Computed values

crystal, symmetry, system, functional, calculated bowing parameter b of the energy gap [eV]
Bi2Te0.333Se2.667, R-3m, disordered solid solution, hybrid DFT (HSE06), 0.43